Computed values

formula; symmetry; method; remark; total spin moment [μB per formula unit]
NaSiB3; Pnma; DFT (r2SCAN); -; 0.00
Al₂GeSb₂; No. 111; r²SCAN+rVV10; -; 0.00
La₄MnPdN₄ (lanthanum manganese palladium nitride); No. 65; HSE03; another spin order may be lower; 3.83
Cd₄BaSe₂S₃; No. 115; r²SCAN+rVV10; -; 0.00
BaWO₃ (barium tungsten oxide); No. 221; DFT (r2SCAN); -; 0.00
CrVSe₃ (chromium vanadium selenide); No. 11; r²SCAN+rVV10; -; 0.00
Ti5PdZn4; Pmmm; DFT (r2SCAN); -; 0.00
Li2MgFe2O5; R-3m; r²SCAN+U; the magnetic order is undecided; 0.32